{"compound": "AgAuSe", "space_group": "C2/m", "method": "r2SCANh", "net magnetic moment [μB per formula unit]": 0.00}